{"compound": "TlCu15ZnBe7Ge8Te32", "space_group": "P1", "method": "HSEsol", "net magnetic moment [μB per formula unit]": 0.00}
{"compound": "RbY21Ni14Si14Cl14", "space_group": "P-3", "method": "r2SCAN+rVV10", "net magnetic moment [μB per formula unit]": 0.00}
{"compound": "AuInGa", "space_group": "P4/nmm", "method": "DFT-r2SCAN", "net magnetic moment [μB per formula unit]": 0.00}
{"compound": "Ag2MgSnS4", "space_group": "P-42m", "method": "DFT-r2SCAN", "net magnetic moment [μB per formula unit]": 0.00}